Computed values

Crystal, Space group, Theory, Result
Sr2MgRh2, Immm, r²SCAN, bulk resistivity times mean free path along the axis where the product is largest 28.2 ×10⁻¹⁶ Ω m²
AlPd9Mn2, P4/mmm, r²SCAN, bulk resistivity times mean free path along the axis where the product is largest 22.5 ×10⁻¹⁶ Ω m²
AuSbTe, P3m1, r2SCAN+rVV10, bulk resistivity times mean free path along the axis where the product is largest 13.4 ×10⁻¹⁶ Ω m²
AuCoLa2C, P4/mmm, r²SCAN, bulk resistivity times mean free path along the axis where the product is largest 26.6 ×10⁻¹⁶ Ω m²
Ir4RhLa2Ge3, P-4m2, r²SCAN, bulk resistivity times mean free path along the axis where the product is largest 48.5 ×10⁻¹⁶ Ω m²
AlCu4Ca2Si3, P-4m2, r²SCAN, bulk resistivity times mean free path along the axis where the product is largest 13.5 ×10⁻¹⁶ Ω m²
Fe2CoNiSr4O12, Cm, r2SCAN+U, bulk resistivity times mean free path along the axis where the product is largest 41.0 ×10⁻¹⁶ Ω m²; degree of transport spin polarisation 95 %
Al2Au4AgMn, R-3m, r²SCAN, bulk resistivity times mean free path along the axis where the product is largest 17.5 ×10⁻¹⁶ Ω m²
AuTa3C2, P63/mmc, r²SCAN, bulk resistivity times mean free path along the axis where the product is largest 20.6 ×10⁻¹⁶ Ω m²
BiRhMg2, P4/mmm, r²SCAN, bulk resistivity times mean free path along the axis where the product is largest 14.7 ×10⁻¹⁶ Ω m²
Rh3As2, P21/m, r²SCAN, bulk resistivity times mean free path along the axis where the product is largest 28.4 ×10⁻¹⁶ Ω m²
InAu5Pd2Ca2, P4/mbm, r²SCAN, bulk resistivity times mean free path along the axis where the product is largest 20.4 ×10⁻¹⁶ Ω m²